DFT results

We ran r2SCAN+U on Ba₂CoO₆Sb (I4/mmm, no. 139) and found that its vibrational entropy at 50 K is 15 J/(mol K), its vibrational entropy at 100 K is 61 J/(mol K), its vibrational entropy at 200 K is 155 J/(mol K), its vibrational entropy at 298 K is 231 J/(mol K), its vibrational entropy at 600 K is 387 J/(mol K) and its vibrational entropy at 1000 K is 510 J/(mol K).
We ran r2SCAN+rVV10 on CsZnZrTe3 (P21/m) and found that its formation energy relative to the convex hull is 35 meV atom⁻¹, its crystal binding energy relative to isolated atoms is 3.64 eV atom⁻¹, its DOS(E_F) is 0.13 per eV per atom, its γ_band is 1.86 mJ/(mol K²), its ρ is 5.40 g/cm³ and its DFT+SOC formation energy is -0.971 eV atom⁻¹.
When RbTcF8 (P4/nmm) is calculated with r²SCAN, the vibrational entropy at 50 K is 61 J/(mol K), the vibrational entropy at 100 K is 120 J/(mol K), the vibrational entropy at 200 K is 210 J/(mol K), the vibrational entropy at 298 K is 282 J/(mol K), the vibrational entropy at 600 K is 435 J/(mol K) and the vibrational entropy at 1000 K is 557 J/(mol K).
When GeHf₂N (P6₃/mmc, no. 194) is calculated with r2SCAN, harmonic, at constant volume, the C_v (r2SCAN, harmonic, T = 298 K) is 87.6 J/(mol K).
We ran r²SCAN on AuPd₈Ti₂ (C2/m, no. 12) and found that its formation energy relative to the convex hull is 64 meV atom⁻¹, its crystal binding energy relative to isolated atoms is 4.61 eV atom⁻¹, its DOS(E_F) is 0.58 per eV per atom, its γ_band is 15.1 mJ/(mol K²), its ρ is 11.32 g/cm³ and its DFT+SOC formation energy is -0.463 eV atom⁻¹.
We ran r²SCAN on CuGeTi (Pnma, no. 62) and found that its vibrational entropy at 50 K is 6.3 J/(mol K), its vibrational entropy at 100 K is 25.5 J/(mol K), its vibrational entropy at 200 K is 62.7 J/(mol K), its vibrational entropy at 298 K is 89.4 J/(mol K), its vibrational entropy at 600 K is 139.5 J/(mol K) and its vibrational entropy at 1000 K is 177.3 J/(mol K).
We ran r2SCAN, harmonic on Ba₂S₄Sn (P2₁/c, no. 14) and found that its ratio of upper to lower edge energy of the lowest-energy phonon gap with the r2SCAN meta-GGA (taken as 1 if gapless) is 1.06, its zero-point energy (r2SCAN) is 29.8 meV atom⁻¹ and its harmonic vibrational entropy at 298 K from r2SCAN is 265.3 J/(mol K).
We ran r²SCAN on Mg₃Ni₈Zr (R3m, no. 160) and found that its formation energy relative to the convex hull is 4 meV atom⁻¹, its crystal binding energy relative to isolated atoms is 4.27 eV atom⁻¹, its DOS(E_F) is 0.73 per eV per atom, its γ_band is 20.6 mJ/(mol K²) and its ρ is 6.76 g/cm³.
When NiPd₃Ti₈ (P4/mmm, no. 123) is calculated with r²SCAN, the formation energy relative to the convex hull is 3 meV atom⁻¹, the crystal binding energy relative to isolated atoms is 4.94 eV atom⁻¹, the DOS(E_F) is 0.61 per eV per atom, the γ_band is 17.2 mJ/(mol K²) and the ρ is 6.76 g/cm³.
We ran r2SCAN+U on AsMg₂MnO₆ (P1, no. 1) and found that its vibrational entropy at 50 K is 3 J/(mol K), its vibrational entropy at 100 K is 21 J/(mol K), its vibrational entropy at 200 K is 83 J/(mol K), its vibrational entropy at 298 K is 145 J/(mol K), its vibrational entropy at 600 K is 290 J/(mol K) and its vibrational entropy at 1000 K is 410 J/(mol K).
When SbScTi (P4/nmm, no. 129) is calculated with r²SCAN, the formation energy relative to the convex hull is 0.0 meV atom⁻¹, the crystal binding energy relative to isolated atoms is 4.57 eV atom⁻¹, the DOS(E_F) is 0.73 per eV per atom, the γ_band is 5.19 mJ/(mol K²), the ρ is 5.66 g/cm³ and the DFT+SOC formation energy is -0.813 eV atom⁻¹.
When SrRu2Ga2C (P4/mmm) is calculated with r²SCAN, the formation energy relative to the convex hull is 0.0 meV atom⁻¹, the crystal binding energy relative to isolated atoms is 4.97 eV atom⁻¹, the DOS(E_F) is 0.23 per eV per atom, the γ_band is 3.24 mJ/(mol K²) and the ρ is 7.56 g/cm³.